DFT results

Sc3CoAl3Sn2 (P-62m) was studied in r2SCAN meta-GGA, where its cell volume V (Z = 1) equals 170.6 Å³.
Within MACE-MPA-0 (machine-learned potential), cubic perovskite lanthanum aluminum oxide is found to have a cell volume V of 55.51 Å³ and a number of formula units Z of 1.
Within r2SCAN+D4, cubic NaI (sodium iodide) (Fm-3m, cubic) is found to have a cell volume V (Z = 4) of 263.4 Å³.
Within PET-OMat-S (machine-learned potential), cubic Ge₃N₄ (trigermanium tetranitride) (I-43d, cubic) is found to have a cell volume V of 326.1 Å³ and a number of atoms in the cell of 28.
monoclinic RuRh₄ (C2/m, monoclinic) was studied in DFT (PBEsol), where its cell volume V (10 atoms) equals 134.7 Å³.
MoN (P63/mmc) was studied in SevenNet-l3i5 (machine-learned potential), where its cell volume V (8 atoms) equals 81.72 Å³.
Within DFT (PBE), rhombohedral ZnS (zinc(II) sulfide) (R3m, rhombohedral) is found to have a cell volume V (hexagonal axes, 24 atoms) of 484.6 Å³.
Within DFT (PBEsol), orthorhombic Co₃Pd₂Ge₂Si₃ (Cmmm, orthorhombic) is found to have a cell volume V (Z = 2) of 264.0 Å³.
Within HSE06 hybrid DFT, triclinic Sr₁₂BiTa₇O₃₂ (P1, triclinic) is found to have a cell volume V of 805.0 Å³ and a number of formula units Z of 1.
rhombohedral V₃Cr₃As₂ (R32, rhombohedral) was studied in r2SCAN meta-GGA, where its cell volume V (hexagonal axes, 24 atoms) equals 296.9 Å³.
Sc3AgIn2 (P-3m1) was studied in r2SCAN+rVV10, where its cell volume V equals 256.4 Å³ and its number of atoms in the cell equals 12.
Within r2SCAN meta-GGA, monoclinic Cs₂RbSrBr₅ (P2₁/m, monoclinic) is found to have a cell volume V (Z = 2) of 741.6 Å³.
Within MACE-MPA-0 (machine-learned potential), monoclinic AuIn₂ (C2/c, monoclinic) is found to have a cell volume V of 277.3 Å³ and a number of atoms in the cell of 12.
TaNi4P2 (P42/mnm) was studied in r2SCAN meta-GGA, where its cell volume V equals 161.1 Å³, its number of formula units Z equals 2 and its volume per atom equals 11.51 Å³.
trigonal GaAlN₂ (P3m1, trigonal) was studied in SevenNet-l3i5 (machine-learned potential), where its cell volume V (4 atoms) equals 44.66 Å³ and its volume per atom equals 11.17 Å³.
triclinic SrCaW₂O₈ (P-1, triclinic) was studied in HSE06 hybrid DFT, where its cell volume V equals 421.2 Å³ and its number of atoms in the cell equals 24.
monoclinic HfTaSi₂O₇ (C2, monoclinic) was studied in HSE06 hybrid DFT, where its cell volume V (22 atoms) equals 259.3 Å³.
Within DFT (PBE), Ta3CoGa2C (Fd-3m) is found to have a cell volume V (112 atoms) of 1556 Å³.
Within r2SCAN meta-GGA, tetragonal YNi₄Be₄ (I4/mmm, tetragonal) is found to have a cell volume V of 202.3 Å³ and a number of formula units Z of 2.
Within r2SCAN meta-GGA, TaVNi2B6 (Amm2) is found to have a cell volume V of 176.0 Å³, a number of atoms in the cell of 20 and a volume per atom of 8.800 Å³.
Within r2SCAN meta-GGA, rock-salt ScN (Fm-3m) is found to have a cell volume V (8 atoms) of 91.71 Å³.
tetragonal HfSnSi₂O₈ (I-4m2, tetragonal) was studied in SevenNet-l3i5 (machine-learned potential), where its cell volume V equals 263.9 Å³ and its number of formula units Z equals 2.
Within HSE06+D3, tetragonal BaCuSF (barium copper sulfide fluoride) (P4/nmm, tetragonal) is found to have a cell volume V (Z = 2) of 145.7 Å³ and a volume per atom of 18.21 Å³.
Within DFT (PBE), hexagonal NbSe (niobium monoselenide) (P-6m2, hexagonal) is found to have a cell volume V (Z = 1) of 35.94 Å³.
tetragonal Ba₂GaO₃Br (P4/nmm, tetragonal) was studied in MS1, where its cell volume V equals 274.4 Å³ and its number of formula units Z equals 2.
Within DFT (PBEsol), rhombohedral SbNiO₃ (R3c, rhombohedral) (remark: not the ground state) is found to have a cell volume V (hexagonal axes, 30 atoms) of 344.0 Å³.
B2 ScAg (Pm-3m, cubic) was studied in PET-MAD-S 1.6 (machine-learned potential), where its cell volume V (2 atoms) equals 40.09 Å³ and its volume per atom equals 20.04 Å³.
orthorhombic Ni₃Pt₄In (Pmmm, orthorhombic) was studied in DFT (PBEsol), where its cell volume V equals 111.3 Å³ and its number of atoms in the cell equals 8.
orthorhombic SiSe (silicon monoselenide) (Cmc2₁, orthorhombic) was studied in r2SCAN+D4, where its cell volume V (8 atoms) equals 178.6 Å³ and its volume per atom equals 22.33 Å³.
La5Ru3Ge2 (I213) was studied in r2SCAN meta-GGA, where its cell volume V (40 atoms) equals 967.2 Å³.
Within HSE06 hybrid DFT, trigonal CaAg₂Se₂ (P-3m1, trigonal) is found to have a cell volume V of 116.8 Å³ and a number of formula units Z of 1.
Ca3PBr2Cl (P4/mmm) was studied in HSE06 hybrid DFT, where its cell volume V equals 197.7 Å³ and its number of atoms in the cell equals 7.